First-principles data

We ran SevenNet-0 (machine-learned potential) on Pb6S2SeTe3 (C2/m) and found that its cell volume V (24 atoms) is 761.4 Å³.
We ran r²SCAN on GaAlZn2Ag2Se6 (P1) and found that its unit cell volume is 289.1 Å³ and its number of formula units Z is 1.